Computed values

Q: What does HSE06 give for Sn2Pb3Se3Te2 (R-3m) (remark: doubtful: it includes the strain energy of another functional's geometry)?
A: The formation energy from the elements is -0.45 eV/atom.